DFT results

Cr2Na2SiO6 (space group C2, no. 5) / GGA-PBE / cell volume V: 236.7 Å³ / number of formula units Z: 2 / volume per atom: 10.76 Å³
Sr2UN3Cl (space group P-6m2) / r2SCAN meta-GGA / unit cell volume (7 atoms): 141.3 Å³ / volume per atom: 20.19 Å³
NaCl-type gallium monotelluride / r2SCAN+D3(BJ) / cell volume V: 195.3 Å³ / number of formula units Z: 4
Sn3Sc5 (space group P63/mcm, no. 193) / PET-OMat-S (machine-learned potential) / unit cell volume: 377.1 Å³ / number of atoms in the cell: 16 / volume per atom: 23.57 Å³
CoOs4Hf5 (space group P4/mmm, no. 123) / MACE-MPA-0 (machine-learned potential) / conventional cell volume (Z = 1): 169.4 Å³ / volume per atom: 16.94 Å³
ordered SnSe0.5Te0.5 (space group R-3m, no. 166) / GGA-PBEsol / unit cell volume (hexagonal axes): 343.4 Å³ / number of atoms in the cell: 12 / volume per atom: 28.62 Å³
Ge2Si5 (space group C2/m, no. 12) / HSE06 hybrid DFT / unit cell volume: 583.4 Å³ / number of atoms in the cell: 28
YCaSi3 (space group Cmcm, no. 63) / r2SCAN meta-GGA / unit cell volume: 414.4 Å³ / number of atoms in the cell: 20
AgBaAsS4 (space group I-4, no. 82) / SevenNet-0 (machine-learned potential) / unit cell volume (14 atoms): 431.2 Å³
KCsS (space group R-3m, no. 166) / MACE-MPA-0 (machine-learned potential) / cell volume V (hexagonal axes): 736.4 Å³ / number of atoms in the cell: 18
SiH3I (space group Pmn21, no. 31) / DFT-LDA / unit cell volume (10 atoms): 162.7 Å³ / volume per atom: 16.27 Å³
MgAs3P (space group Pc, no. 7) / HSE06 hybrid DFT / unit cell volume: 223.7 Å³ / number of atoms in the cell: 10